First-principles data

formula; symmetry; functional; remark; magnetic moment [μB/formula unit]
Ba5SiI4; I4/m; r²SCAN; -; 0.00
LaVTaO6; P312; GGA-PBEsol; another spin order may be lower; 1.00
GaSe2; C2/m; r2SCAN+rVV10; -; 0.00
Lu2Rh2Pb; Cmmm; GGA-PBEsol; -; 0.00
Tl2MnFCl3; Immm; HSE06; not the ground state; 5.00
Sc2CCl2; R-3m; rev-vdW-DF2; -; 0.00
Ca2CdN2; I4/mmm; r²SCAN; -; 0.00
Mn2Rh2SbBi3; Pm; RPBE; -; 0.00
CsRbO; Pmmn; r2SCAN+rVV10; -; 0.00
sodium bromate (NaBrO3); P2_13; r²SCAN; -; 0.00
Pd2Au2H; I4/mmm; r²SCAN; -; 0.00
MgMnTeO6; P312; r2SCAN+U; -; 0.00